Simulation summary

Within PBEsol+DMFT, TiWAl10 [P312] ((0001) biaxial strain, ε = +1.5%) is found to have a Sommerfeld parameter γ of 18.90 mJ/(mol K²).
HfMnFeP2 [F222] was studied in PBEsol+DMFT, where its Sommerfeld parameter γ equals 7.805 mJ/(mol K²).
Within PBEsol+DMFT, NiCu5 [P2/m] is found to have a Sommerfeld parameter γ of 7.794 mJ/(mol K²).
Within PBEsol+DMFT, PtPdAuGa [P4mm] is found to have a Sommerfeld parameter γ of 2.736 mJ/(mol K²).
Within PBEsol+DMFT, MoCo4Pt [F-43m] (+3% biaxial strain in the (001) plane, other dimensions held) is found to have a Sommerfeld parameter γ of 59.574 mJ/(mol K²).
Within PBEsol+DMFT, VPd2Pt [P4/mmm] ((100) biaxial strain, ε = -2.4%) is found to have a Sommerfeld parameter γ of 50.84 mJ/(mol K²).
Within PBEsol+DMFT, a (001)-oriented surface of TiCuSb [I4/mmm] (13.4 Å thick) is found to have a Sommerfeld parameter γ of 6.717 mJ/(mol K²).
Co2LiSn [Fm-3m] was studied in PBEsol+DMFT, where its Sommerfeld parameter γ equals 7.540 mJ/(mol K²).